Calculated properties

According to DFT (r2SCAN), titanium tantalum zinc carbide (Ti₂TaZnC) (No. 123) has a single-crystal elastic constant C11 of 344 GPa, a single-crystal elastic constant C12 of 72.0 GPa, a single-crystal elastic constant C13 of 95.6 GPa, a single-crystal elastic constant C33 of 413 GPa, a single-crystal elastic constant C44 of 70.7 GPa and a single-crystal elastic constant C66 of 93.7 GPa. At the DFT (r2SCAN) level, AuGeP (No. 5) shows a single-crystal elastic constant C11 of 101 GPa, a single-crystal elastic constant C12 of 59.1 GPa, a single-crystal elastic constant C13 of 79.2 GPa, a single-crystal elastic constant C22 of 236 GPa, a single-crystal elastic constant C23 of 70.5 GPa and a single-crystal elastic constant C33 of 174 GPa. At the DFT (r2SCAN) level, the Zr-Ni-Zn compound Zr₂Ni₂Zn (No. 71) shows a single-crystal elastic constant C11 of 210 GPa, a single-crystal elastic constant C12 of 116 GPa, a single-crystal elastic constant C13 of 121 GPa, a single-crystal elastic constant C22 of 224 GPa, a single-crystal elastic constant C23 of 100 GPa and a single-crystal elastic constant C33 of 213 GPa. According to DFT (r2SCAN), BaLaZnNbO₆ (No. 1) has a single-crystal elastic constant C44 of 52.3 GPa, a single-crystal elastic constant C55 of 54.5 GPa, a single-crystal elastic constant C66 of 68.8 GPa, a single-crystal elastic constant C14 of -12.7 GPa, a single-crystal elastic constant C15 of 5.0 GPa and a single-crystal elastic constant C16 of 8.4 GPa. At the DFT (r2SCAN) level, scandium magnesium tin carbide (Sc₂MgSnC) (No. 123) shows a single-crystal elastic constant C11 of 223 GPa, a single-crystal elastic constant C12 of 37.4 GPa, a single-crystal elastic constant C13 of 45.0 GPa, a single-crystal elastic constant C33 of 185 GPa, a single-crystal elastic constant C44 of 83.4 GPa and a single-crystal elastic constant C66 of 85.0 GPa. According to DFT (r2SCAN), Ba₂CuTeO₆ (No. 2) has a single-crystal elastic constant C11 of 193 GPa, a single-crystal elastic constant C12 of 62.6 GPa, a single-crystal elastic constant C13 of 64.3 GPa, a single-crystal elastic constant C22 of 143 GPa, a single-crystal elastic constant C23 of 45.5 GPa and a single-crystal elastic constant C33 of 181 GPa. According to r2SCAN and PBEsol, Gd4Al4O11 (Pm) has a single-crystal elastic constant C11 of 384 GPa, a single-crystal elastic constant C12 of 134 GPa, a single-crystal elastic constant C13 of 110 GPa, a single-crystal elastic constant C22 of 284 GPa, a single-crystal elastic constant C23 of 103 GPa and a single-crystal elastic constant C33 of 300 GPa. At the DFT (r2SCAN) level, platinum indium phosphide (Pt₈In₂P) (No. 123) shows a single-crystal elastic constant C11 of 296 GPa, a single-crystal elastic constant C12 of 209 GPa, a single-crystal elastic constant C13 of 172 GPa, a single-crystal elastic constant C33 of 314 GPa, a single-crystal elastic constant C44 of 62.4 GPa and a single-crystal elastic constant C66 of 115 GPa. At the r2SCAN+rVV10 level, RbAcSnS4 (P21/m) (remark: elastically unstable) shows a single-crystal elastic constant C44 of 7.1 GPa, a single-crystal elastic constant C55 of 13.8 GPa, a single-crystal elastic constant C66 of -8.8 GPa, a single-crystal elastic constant C15 of -9.2 GPa, a single-crystal elastic constant C25 of 0.2 GPa and a single-crystal elastic constant C35 of 0.1 GPa. At the DFT (r2SCAN) level, Y₃GeSe₂ (No. 71) shows a single-crystal elastic constant C11 of 140 GPa, a single-crystal elastic constant C12 of 22.9 GPa, a single-crystal elastic constant C13 of 62.4 GPa, a single-crystal elastic constant C22 of 197 GPa, a single-crystal elastic constant C23 of 24.0 GPa and a single-crystal elastic constant C33 of 133 GPa. At the r2SCAN+U and HSE06 level, FeTaMoO6 (P42nm) shows a single-crystal elastic constant C11 of 271 GPa, a single-crystal elastic constant C12 of 170 GPa, a single-crystal elastic constant C13 of 160 GPa, a single-crystal elastic constant C33 of 318 GPa, a single-crystal elastic constant C44 of 76.1 GPa and a single-crystal elastic constant C66 of 183 GPa. According to DFT (r2SCAN), calcium triphosphide (No. 12) has a single-crystal elastic constant C11 of 120 GPa, a single-crystal elastic constant C12 of 18.1 GPa, a single-crystal elastic constant C13 of 27.4 GPa, a single-crystal elastic constant C22 of 134 GPa, a single-crystal elastic constant C23 of 32.6 GPa and a single-crystal elastic constant C33 of 106 GPa. According to DFT (r2SCAN), the Y-Ni-Sn compound YNiSn (No. 189) has a single-crystal elastic constant C11 of 178 GPa, a single-crystal elastic constant C12 of 55.6 GPa, a single-crystal elastic constant C13 of 74.6 GPa, a single-crystal elastic constant C33 of 147 GPa and a single-crystal elastic constant C44 of 70.2 GPa. At the DFT (r2SCAN) level, calcium copper platinum oxide (Ca₇CuPt₂O₁₂) (No. 5) shows a single-crystal elastic constant C11 of 192 GPa, a single-crystal elastic constant C12 of 97.6 GPa, a single-crystal elastic constant C13 of 73.9 GPa, a single-crystal elastic constant C22 of 170 GPa, a single-crystal elastic constant C23 of 67.2 GPa and a single-crystal elastic constant C33 of 226 GPa. At the DFT (r2SCAN) level, hafnium nickel silicide (Hf₃Ni₇Si₄) (No. 12) shows a single-crystal elastic constant C46 of -5.4 GPa. According to DFT (r2SCAN), the Sr-Ca-Mg compound Sr₄CaMg₃ (No. 47) has a single-crystal elastic constant C11 of 23.3 GPa, a single-crystal elastic constant C12 of 13.9 GPa, a single-crystal elastic constant C13 of 17.3 GPa, a single-crystal elastic constant C22 of 35.6 GPa, a single-crystal elastic constant C23 of 2.7 GPa and a single-crystal elastic constant C33 of 34.9 GPa. At the DFT (r2SCAN) level, Li2RuO3 (C2/m) shows a single-crystal elastic constant C46 of 5.5 GPa. According to DFT (r2SCAN), the Ba-La-Rh compound Ba₂LaRh₉ (No. 166) has a single-crystal elastic constant C11 of 178 GPa, a single-crystal elastic constant C12 of 104 GPa, a single-crystal elastic constant C13 of 88.5 GPa, a single-crystal elastic constant C33 of 200 GPa, a single-crystal elastic constant C44 of 35.7 GPa and a single-crystal elastic constant C14 of 14.9 GPa. According to r2SCAN+rVV10, Rb3Cu2Cl7 (Ccce) has a single-crystal elastic constant C11 of 37.9 GPa, a single-crystal elastic constant C12 of 14.7 GPa, a single-crystal elastic constant C13 of 10.6 GPa, a single-crystal elastic constant C22 of 57.1 GPa, a single-crystal elastic constant C23 of 14.7 GPa and a single-crystal elastic constant C33 of 37.9 GPa. According to DFT (r2SCAN), dirubidium monofluorophosphate (No. 62) has a single-crystal elastic constant C11 of 51.6 GPa, a single-crystal elastic constant C12 of 17.5 GPa, a single-crystal elastic constant C13 of 18.5 GPa, a single-crystal elastic constant C22 of 50.0 GPa, a single-crystal elastic constant C23 of 19.2 GPa and a single-crystal elastic constant C33 of 52.9 GPa. According to DFT (r2SCAN), the Zr-Ru-Sn compound Zr₃Ru₄Sn (No. 166) has a single-crystal elastic constant C11 of 332 GPa, a single-crystal elastic constant C12 of 132 GPa, a single-crystal elastic constant C13 of 137 GPa, a single-crystal elastic constant C33 of 318 GPa, a single-crystal elastic constant C44 of 113 GPa and a single-crystal elastic constant C14 of 13.9 GPa. At the DFT (r2SCAN) level, BeCdSi2As4 (I-4) shows a single-crystal elastic constant C11 of 119 GPa, a single-crystal elastic constant C12 of 50.9 GPa, a single-crystal elastic constant C13 of 54.3 GPa, a single-crystal elastic constant C33 of 118 GPa, a single-crystal elastic constant C44 of 58.8 GPa and a single-crystal elastic constant C66 of 56.6 GPa. At the DFT (r2SCAN) level, cadmium mercury tetrathiocyanate (No. 82) shows a single-crystal elastic constant C11 of 25.3 GPa, a single-crystal elastic constant C12 of 9.0 GPa, a single-crystal elastic constant C13 of 5.6 GPa, a single-crystal elastic constant C33 of 7.7 GPa, a single-crystal elastic constant C44 of 4.7 GPa and a single-crystal elastic constant C66 of 2.7 GPa. At the DFT (r2SCAN) level, the La-Sn compound LaSn₂ (No. 63) shows a single-crystal elastic constant C44 of 31.2 GPa, a single-crystal elastic constant C55 of 52.9 GPa and a single-crystal elastic constant C66 of 36.2 GPa.